Simulation summary

We ran r²SCAN+U on MgFeVP4O14 [#1] and found that its volume of the conventional unit cell is 260.6 Å³, its number of formula units Z is 1 and its volume per atom is 12.41 Å³.